- RaSr₂I₆ (space group P3̄1m, #162): r2SCAN+rVV10 unit cell volume (Z = 1) 449.0 Å³
- RbTa₁₆Si₄Te₁₆ (space group P4/m, #83): r2SCAN+rVV10 unit cell volume 1037 Å³, number of formula units Z 1
- Sc₂AlP₃ (space group P6̄m2, #187): SevenNet-l3i5 (machine-learned potential) unit cell volume 109.0 Å³, number of formula units Z 1
- W₂SiC (space group Pmm2, #25): HSE06 hybrid DFT unit cell volume 51.81 Å³, number of formula units Z 1
- TaNbPt₂Pd₈ (space group C2/m, #12): PET-OMat-S (machine-learned potential) unit cell volume 375.2 Å³, number of formula units Z 2
- PbO-type FeSe: r2SCAN meta-GGA unit cell volume 89.16 Å³, number of atoms in the cell 4, volume per atom 22.29 Å³
- CsRb₃RhO₄ (space group Cm, #8): r2SCAN meta-GGA unit cell volume 399.5 Å³, number of atoms in the cell 18
- Pb2GeSi (space group C2/m): PET-OMat-S (machine-learned potential) unit cell volume (16 atoms) 472.6 Å³
- Ca₂Au₃Si (space group Cm, #8): r2SCAN meta-GGA unit cell volume 254.8 Å³, number of atoms in the cell 12
- ZnAs₂ (space group P3̄m1, #164): PET-OMat-S (machine-learned potential) unit cell volume (Z = 1) 59.62 Å³, volume per atom 19.87 Å³
- cubic GaSb: DFT (PBE) unit cell volume 239.9 Å³, number of formula units Z 4
- IrAsTe (space group P2₁3, #198): DFT-LDA unit cell volume (12 atoms) 228.9 Å³